Within HSE06, CrZnAl2 (#119) (remark: doubtful: a missing or small moment may come from starting with too little spin, or none) is found to have a lowest Γ-point phonon frequency excluding acoustic modes (imaginary reported as negative) of 188.3 cm^-1. Within rVV10, ZrSnS2Te2 (P3m1) (-0.75% uniaxial strain along [11-20]) is found to have a lowest Γ-point phonon frequency excluding acoustic modes (imaginary reported as negative) of 20.49 cm^-1.